DFT results

We ran SevenNet-0 (machine-learned potential) on Au5Co (Cmmm) and found that its unit cell volume is 206.4 Å³ and its number of formula units Z is 2. We ran MACE-MPA-0 (machine-learned potential) on MnNiCo6 (P4/mmm) and found that its unit cell volume is 88.83 Å³, its number of atoms in the cell is 8 and its volume per atom is 11.10 Å³. When CuBiS2 (Pnma) is calculated with PET-OMat-S+D3(BJ) (machine-learned potential), the volume of the conventional unit cell (16 atoms) is 340.4 Å³. When LiScAgAl (F-43m) is calculated with DFT-LDA, the unit cell volume is 254.7 Å³ and the number of formula units Z is 4. When Y2Pd12BiP (I4/mmm) is calculated with GGA-PBEsol, the volume of the unit cell (32 atoms) is 517.8 Å³. When Bi3ZrIr4O14 (R-3m) is calculated with r²SCAN, the unit cell volume (hexagonal axes) is 803.2 Å³ and the number of formula units Z is 3. When B2 YAu is calculated with GGA-PBEsol, the unit cell volume is 44.74 Å³ and the number of atoms in the cell is 2. When Ta3MoN4 (P2/m) is calculated with r²SCAN, the volume of the conventional unit cell is 84.40 Å³ and the number of formula units Z is 1. We ran HSE on MgCd3SeS3 (Amm2) and found that its conventional cell volume is 409.9 Å³, its number of formula units Z is 2 and its volume per atom is 25.62 Å³. When MgAl2GeAs4 (I-4) is calculated with r²SCAN, the unit cell volume is 379.5 Å³ and the number of formula units Z is 2. When V5Pb (Cmmm) is calculated with DFT-LDA, the unit cell volume (Z = 2) is 168.5 Å³. We ran r²SCAN on KCuO2 (Cmcm) and found that its cell volume is 276.2 Å³ and its number of atoms in the cell is 16. We ran GGA-PBEsol on MgTiPdIn (P4mm) and found that its unit cell volume (4 atoms) is 71.40 Å³ and its volume per atom is 17.85 Å³. When NaCdIn2Sn (P4/nmm) is calculated with r²SCAN, the unit-cell volume (Z = 2) is 280.8 Å³ and the volume per atom is 28.08 Å³. When Na4F (R-3m) is calculated with r²SCAN, the conventional cell volume (hexagonal axes) is 388.9 Å³, the number of atoms in the cell is 15 and the volume per atom is 25.93 Å³. We ran r²SCAN on K3NaOs2O9 (P6_3/mmc) and found that its volume of the conventional unit cell (Z = 2) is 442.2 Å³ and its volume per atom is 14.74 Å³. We ran DFT-LDA on zinc telluride and found that its conventional cell volume (8 atoms) is 213.1 Å³. When Ti4CN3 (Cmmm) is calculated with GGA-PBE, the unit cell volume is 155.4 Å³, the number of formula units Z is 2 and the volume per atom is 9.715 Å³. We ran GGA-PBEsol on BaPt2GeBi (P21/m) and found that its unit-cell volume (10 atoms) is 228.8 Å³. We ran r²SCAN on ordered GeS0.25Se1.75 (C2) and found that its cell volume V (24 atoms) is 665.3 Å³. We ran r²SCAN on Hf5ZrCO2 (Cm) and found that its unit-cell volume (18 atoms) is 282.1 Å³. When NbNiP (Pnma) is calculated with r²SCAN, the cell volume V (Z = 4) is 154.3 Å³. We ran r²SCAN on MnFe2B2 (Cmmm) and found that its cell volume V is 91.60 Å³ and its number of formula units Z is 2. We ran PET-OMAD-S+D3(BJ) (machine-learned potential) on ordered In0.5Ga0.5Se0.5Te0.5 (R3m) and found that its unit cell volume (hexagonal axes, 12 atoms) is 330.3 Å³. When rock-salt ScN (Fm-3m) is calculated with SevenNet-0 (machine-learned potential), the unit cell volume (8 atoms) is 91.88 Å³ and the volume per atom is 11.48 Å³. We ran GGA-PBEsol on CuRh2Zn (I-4m2) and found that its volume of the unit cell is 103.8 Å³, its number of formula units Z is 2 and its volume per atom is 12.97 Å³. When SrCdOsO4 (I4mm) is calculated with MACE-MPA-0 (machine-learned potential), the unit cell volume is 191.7 Å³ and the number of formula units Z is 2. We ran r²SCAN on Sc4NS3 (Cmmm) and found that its unit cell volume (16 atoms) is 258.1 Å³ and its volume per atom is 16.13 Å³. We ran HSE on CuInW2O8 (C2/c) and found that its cell volume V (Z = 4) is 568.1 Å³. When CaZnAsH (Cmc21) is calculated with GGA-PBEsol, the volume of the unit cell (16 atoms) is 277.7 Å³ and the volume per atom is 17.36 Å³. When zirconium disulfide (Fd-3m) is calculated with GFN1-xTB (tight binding), the volume of the conventional unit cell is 1184 Å³ and the number of formula units Z is 16. When RbBaCl3 (P4/mbm) is calculated with HSE, the volume of the unit cell is 393.3 Å³ and the number of atoms in the cell is 10.